Calculated properties

According to r2SCANh, Ag40SnSi7O32 in Cm has a unit cell volume of 2285 Å³ and a number of formula units Z of 2.

According to MACE-MPA-0 (machine-learned potential), Zn2Mg3O5 in I4/mmm, No. 139 has a unit cell volume of 197.8 Å³ and a number of formula units Z of 2.

According to PBEsol, Sr2CuFeO3Se in P4/nmm has a unit cell volume of 239.5 Å³, a number of atoms in the cell of 16 and a volume per atom of 14.97 Å³.

According to PET-MAD-S 1.6 (machine-learned potential), Cu2Mg in I4/mmm, No. 139 has a unit cell volume of 83.20 Å³ and a number of atoms in the cell of 6.